Simulation summary

| compound | space group | theory | energy separation to the next valence band of the same spin [eV] |
|---|---|---|---|
| Tl5FeCl8 | F-43m | r2SCAN+U+rVV10 | 0.00 |